{"formula": "RuSi", "sg": "No. 166", "xc": "DFT-r2SCAN", "atomic volume [Å³ per atom]": 12.4}